Ga2InMg4 (space group R-3m) was studied in r2SCAN, where its unscreened plasma energy of free electrons equals 5.38 eV, its least unscreened plasma energy over polarisations equals 5.27 eV, its lowest plasmon equals 12.03 eV, its plasmonic quality −ε1/ε2 at 633 nm equals 0.83, its sunlight absorbed by an opaque piece equals 25 % and its daylight through a 10 nm film equals 11 %. Within r2SCAN, GaScY (space group P-62m) is found to have a unscreened plasma energy of free electrons of 2.17 eV, a least unscreened plasma energy over polarisations of 1.77 eV, a lowest plasmon of 13.54 eV, a plasmonic quality −ε1/ε2 at 633 nm of 0.08, a sunlight absorbed by an opaque piece of 49 % and a daylight through a 10 nm film of 32 %. Within r2SCAN, La3Ni8Zn (space group R3m) is found to have a unscreened plasma energy of free electrons of 2.07 eV, a least unscreened plasma energy over polarisations of 1.53 eV, a lowest plasmon of 12.82 eV, a sunlight absorbed by an opaque piece of 41 %, a daylight through a 10 nm film of 20 % and a width of hyperbolic range of 0.00 eV. Within r2SCAN, Sn2Al3AuCa3 (space group P-62m) is found to have a unscreened plasma energy of free electrons of 2.31 eV, a least unscreened plasma energy over polarisations of 2.23 eV, a lowest plasmon of 13.36 eV, a sunlight absorbed by an opaque piece of 43 %, a daylight through a 10 nm film of 18 % and a width of hyperbolic range of 0.00 eV. Rh2NiFe (space group P4/mmm) was studied in r2SCAN, where its unscreened plasma energy of free electrons equals 6.23 eV, its least unscreened plasma energy over polarisations equals 5.88 eV, its lowest plasmon equals 23.20 eV, its plasmonic quality −ε1/ε2 at 633 nm equals 0.32, its sunlight absorbed by an opaque piece equals 30 % and its daylight through a 10 nm film equals 13 %. Within r2SCAN, CuIrCaSi2 (space group I-4m2) is found to have a unscreened plasma energy of free electrons of 5.13 eV, a least unscreened plasma energy over polarisations of 4.82 eV, a lowest plasmon of 17.16 eV, a plasmonic quality −ε1/ε2 at 633 nm of 1.1, a sunlight absorbed by an opaque piece of 37 % and a daylight through a 10 nm film of 49 %. Cs2KTe3 (space group Cmcm) was studied in r2SCAN+rVV10, where its unscreened plasma energy of free electrons equals 3.30 eV, its least unscreened plasma energy over polarisations equals 0.10 eV, its lowest plasmon equals 2.37 eV, its width of clear window above plasmon equals 0.03 eV and its sunlight absorbed by an opaque piece equals 66 %. ZnPt3Sc4 (space group R-3m) was studied in r2SCAN, where its unscreened plasma energy of free electrons equals 4.73 eV, its least unscreened plasma energy over polarisations equals 4.28 eV, its lowest plasmon equals 12.41 eV, its plasmonic quality −ε1/ε2 at 633 nm equals 0.78, its sunlight absorbed by an opaque piece equals 39 % and its daylight through a 10 nm film equals 56 %. Ag2PdMg3 (space group P4/mmm) was studied in r2SCAN, where its unscreened plasma energy of free electrons equals 7.89 eV, its least unscreened plasma energy over polarisations equals 7.30 eV, its lowest plasmon equals 7.87 eV, its plasmonic quality −ε1/ε2 at 633 nm equals 1.5, its sunlight absorbed by an opaque piece equals 17 % and its daylight through a 10 nm film equals 36 %. NiCuTe4 (space group C2/m) was studied in r2SCAN, where its unscreened plasma energy of free electrons equals 4.82 eV, its least unscreened plasma energy over polarisations equals 3.71 eV, its lowest plasmon equals 17.57 eV, its plasmonic quality −ε1/ε2 at 633 nm equals 0.91, its sunlight absorbed by an opaque piece equals 29 % and its daylight through a 10 nm film equals 28 %. MnCrNbTa (space group F-43m) was studied in r2SCAN, where its unscreened plasma energy of free electrons equals 5.55 eV, its lowest plasmon equals 11.18 eV, its sunlight absorbed by an opaque piece equals 40 %, its daylight through a 10 nm film equals 13 % and its mean interband ε2 from 800 to 2500 nm equals 24. CuLa2 (space group I4/mmm) was studied in r2SCAN, where its unscreened plasma energy of free electrons equals 4.05 eV, its least unscreened plasma energy over polarisations equals 3.20 eV, its lowest plasmon equals 9.90 eV, its plasmonic quality −ε1/ε2 at 633 nm equals 0.40, its sunlight absorbed by an opaque piece equals 38 % and its daylight through a 10 nm film equals 26 %. Within r2SCAN, LiEu2 (space group I4/mmm) is found to have a unscreened plasma energy of free electrons of 1.94 eV, a least unscreened plasma energy over polarisations of 0.90 eV, a lowest plasmon of 5.50 eV, a plasmonic quality −ε1/ε2 at 633 nm of 0.36, a sunlight absorbed by an opaque piece of 45 % and a daylight through a 10 nm film of 38 %. Sc6AsP2S3 (space group C2/m) was studied in r2SCAN, where its unscreened plasma energy of free electrons equals 4.54 eV, its least unscreened plasma energy over polarisations equals 4.08 eV, its lowest plasmon equals 1.53 eV, its width of clear window above plasmon equals 0.00 eV, its sunlight absorbed by an opaque piece equals 54 % and its daylight through a 10 nm film equals 57 %. Pd8Ge2Sb (space group C2/m) was studied in r2SCAN, where its unscreened plasma energy of free electrons equals 4.82 eV, its least unscreened plasma energy over polarisations equals 4.02 eV, its plasmonic quality −ε1/ε2 at 633 nm equals 0.23, its sunlight absorbed by an opaque piece equals 39 %, its daylight through a 10 nm film equals 28 % and its width of hyperbolic range equals 0.00 eV. Within r2SCAN, Hf2AgGa3 (space group Cm) is found to have a unscreened plasma energy of free electrons of 3.49 eV, a least unscreened plasma energy over polarisations of 2.93 eV, a lowest plasmon of 15.21 eV, a sunlight absorbed by an opaque piece of 46 %, a daylight through a 10 nm film of 23 % and a width of hyperbolic range of 0.00 eV.